First-principles data

We ran HSE on an osmium-for-tantalum substitution (Os(Ta)) in a-O0.7143Ta0.2857 (remark: this method missed its lab check; a learned potential made the glass) and found that its std. dev. over sites, vertical level vs. VBM, +1 → 0 is 0.41 eV, its std. dev. over sites, vertical level vs. VBM, 0 → +1 is 0.28 eV, its std. dev. over sites, vertical level vs. VBM, 0 → -1 is 0.16 eV, its std. dev. over sites, vertical level vs. VBM, -1 → 0 is 0.31 eV, its std. dev. over sites, vertical level vs. VBM, -1 → -2 is 0.08 eV and its std. dev. over sites, vertical level vs. VBM, -2 → -1 is 0.32 eV. We ran HSE on B on Hf's site in amorphous HfO2 (remark: this method missed its lab check; a learned potential made the glass; only 3 of 6 sites gave a value) and found that its std. dev. over sites, vertical level vs. VBM, 0 → -1 is 0.28 eV. We ran HSE on a platinum-for-silicon substitution (Pt(Si)) in a-O0.4545Si0.3636N0.1818 (remark: this method missed its lab check in oxides; a learned potential made the glass; HSE06 spreads holes too much in silica) and found that its std. dev. over sites, vertical level vs. VBM, 0 → -1 is 0.46 eV, its std. dev. over sites, vertical level vs. VBM, -1 → -2 is 0.76 eV and its std. dev. over sites, vertical level vs. VBM, -2 → -1 is 0.51 eV. We ran HSE on a rhenium-for-silicon substitution (Re(Si)) in a-O0.6667Si0.3333 (remark: this method missed its lab check; a learned potential made the glass; HSE06 spreads holes too much in silica) and found that its std. dev. over sites, vertical level vs. VBM, +2 → +1 is 0.09 eV, its std. dev. over sites, vertical level vs. VBM, +1 → 0 is 0.19 eV, its std. dev. over sites, vertical level vs. VBM, 0 → +1 is 0.27 eV, its std. dev. over sites, vertical level vs. VBM, 0 → -1 is 0.32 eV and its std. dev. over sites, vertical level vs. VBM, -1 → 0 is 0.58 eV. When C on Y's site in amorphous Y2O3 is calculated with HSE (remark: this method missed its lab check; a learned potential made the glass), the std. dev. over sites, vertical level vs. VBM, 0 → +1 is 1.26 eV and the std. dev. over sites, vertical level vs. VBM, -1 → 0 is 0.17 eV. When a molybdenum-for-aluminum substitution (Mo(Al)) in a-Al0.5N0.5 is calculated with HSE (remark: this method missed its lab check in oxides; a learned potential made the glass; often inside a band), the std. dev. over sites, vertical level vs. VBM, +2 → +3 is 0.16 eV and the std. dev. over sites, vertical level vs. VBM, 0 → -1 is 0.45 eV. We ran HSE on a nitrogen interstitial defect (N(i)) in a-O0.6364La0.1818Si0.1818 (remark: this method missed its lab check; a learned potential made the glass) and found that its std. dev. over sites, vertical level vs. VBM, -3 → -2 is 0.61 eV. We ran HSE on a germanium-for-aluminum substitution (Ge(Al)) in a-O0.5714Al0.2857Mg0.1429 (remark: this method missed its lab check; a learned potential made the glass) and found that its std. dev. over sites, vertical level vs. VBM, 0 → +1 is 0.54 eV and its std. dev. over sites, vertical level vs. VBM, -1 → 0 is 0.33 eV.